First-principles data

cubic Co3RhN [Pm-3m]
functional: r²SCAN
unit cell volume: 53.25 Å³
number of formula units Z: 1

orthorhombic SiGe [Ama2]
functional: r²SCAN
cell volume: 341.6 Å³
number of formula units Z: 8

Si2CGe [Cm]
functional: PET-OMat-S (machine-learned potential)
unit cell volume: 242.7 Å³
number of formula units Z: 4

orthorhombic BiGaO3 [Pmc21]
functional: GGA-PBEsol
unit cell volume: 128.0 Å³
number of formula units Z: 2

trigonal zinc germanium dinitride [P3m1]
functional: GGA-PBE
unit-cell volume: 47.94 Å³
number of atoms in the cell: 4

trigonal SrVTeO6 [P312]
functional: r²SCAN
unit-cell volume (Z = 1): 123.6 Å³
volume per atom: 13.73 Å³

orthorhombic SrFe2O4 [Pca21]
functional: r²SCAN
cell volume V: 803.6 Å³
number of formula units Z: 8

Na2HPS4 [Cm]
functional: HSE06
volume of the conventional unit cell: 378.4 Å³
number of atoms in the cell: 16
volume per atom: 23.65 Å³

tetragonal In2GaSb3 [I-4m2]
functional: GGA-PBE
unit cell volume (12 atoms): 412.0 Å³

Hf4SnSe8Te2 [P3m1]
functional: r2SCAN+rVV10
conventional cell volume (15 atoms): 398.5 Å³
volume per atom: 26.57 Å³

BaLaSn2O6 [Fm-3m]
functional: SevenNet-l3i5 (machine-learned potential)
cell volume V: 593.8 Å³
number of atoms in the cell: 40
volume per atom: 14.84 Å³

trigonal Ge2SnSSe2 [P-3m1]
functional: r²SCAN
cell volume V (Z = 1): 137.2 Å³
volume per atom: 22.87 Å³

Ti2Ni2Ga [P4/mbm]
functional: GGA-PBEsol
unit cell volume: 134.5 Å³
number of atoms in the cell: 10

triclinic Ba4Si2SeS7 [P1]
functional: GGA-PBEsol
cell volume: 369.0 Å³
number of formula units Z: 1

cubic lead hafnium oxide
functional: PET-MAD-S 1.6 (machine-learned potential)
unit cell volume: 70.41 Å³
number of atoms in the cell: 5

tetragonal YCo2B2 [I4/mmm]
functional: LDA
unit cell volume (Z = 2): 111.4 Å³

Na2InYIBr5 [P1]
functional: GGA-PBEsol
volume of the conventional unit cell: 336.2 Å³
number of formula units Z: 1

monoclinic Sc4O4I3Br [Cm]
functional: r2SCAN+D3(BJ)
volume of the unit cell (24 atoms): 519.4 Å³

trigonal HfSnO [P3m1]
functional: MACE-MPA-0 (machine-learned potential)
remark: doubtful: it relaxed to a cell whose proportions differ from the given one's by over 8%
volume of the unit cell: 59.05 Å³
number of formula units Z: 1

Ni2PtSb [P4/mmm]
functional: r²SCAN
cell volume (Z = 1): 55.92 Å³

rhombohedral PbGa2Sb2O7 [R32]
functional: r²SCAN
conventional cell volume (hexagonal axes): 614.2 Å³
number of formula units Z: 3
volume per atom: 17.06 Å³

NbTi2Mo [Fm-3m]
functional: rev-vdW-DF2
volume of the unit cell (16 atoms): 260.8 Å³
volume per atom: 16.30 Å³

rhombohedral Ba2TlVO6 [R-3]
functional: GGA-PBEsol
unit-cell volume (hexagonal axes): 412.8 Å³
number of atoms in the cell: 30

tetragonal Ag2InGaSe4 [I-4]
functional: r2SCAN+rVV10
unit cell volume (16 atoms): 417.0 Å³

rhombohedral Ni2ZnSn4 [R-3m]
functional: GGA-PBEsol
unit-cell volume (hexagonal axes, Z = 3): 402.1 Å³
volume per atom: 19.15 Å³

monoclinic Y8P3S4 [C2/m]
functional: r²SCAN
unit cell volume (30 atoms): 689.4 Å³
volume per atom: 22.98 Å³

MgBeF4 [I41/amd]
functional: PBE0
volume of the unit cell (Z = 4): 233.0 Å³

hexagonal Zr2MoC [P-6m2]
functional: r2SCAN+SOC
unit cell volume: 134.4 Å³
number of formula units Z: 2
volume per atom: 16.80 Å³

LaSbO4 [Cmc21]
functional: SevenNet-l3i5 (machine-learned potential)
volume of the unit cell (24 atoms): 337.1 Å³

trigonal InScN2 [P3m1]
functional: GGA-PBE
conventional cell volume: 60.73 Å³
number of formula units Z: 1
volume per atom: 15.18 Å³

orthorhombic Sb4N6S [Pnnm]
functional: HSE06
unit cell volume: 477.7 Å³
number of formula units Z: 2
volume per atom: 21.72 Å³

hexagonal Sr6GaN5 [P63/mcm]
functional: GGA-PBEsol
volume of the conventional unit cell: 491.2 Å³
number of formula units Z: 2